Calculated properties

Y$_3$Rh$_3$Ga$_8$ in No. 71, $\mathrm{V_{Rh}}$[0], site 2d at 0.5 0 0.5, Rh-rich / DFT-r2SCAN / unrelaxed formation energy: 1.78 eV / change of net moment: 0.0 μB
Au$_2$Al in No. 62, $\mathrm{V_{Au}}$[0], site 4c at 0.09 0.25 0.12, Au-rich / DFT-r2SCAN / unrelaxed formation energy: 0.92 eV
1T'-TaTe2 in C2/m, neutral Te vacancy, site 4i at 0.29 0 0.38, Te-rich / r²SCAN+rVV10 / unrelaxed formation energy: 2.84 eV / change of net moment: 0.0 μB
Sm$_2$ErYP$_4$ in No. 10, $\mathrm{V_{Er}}$[0], Er-rich / DFT-r2SCAN / unrelaxed formation energy: 7.86 eV